orthorhombic TaTiAl₆ (No. 65) was studied in r2SCAN, where its electronic DOS in a window of about ±0.4 eV centered on the Fermi energy equals 0.293 states/eV per atom.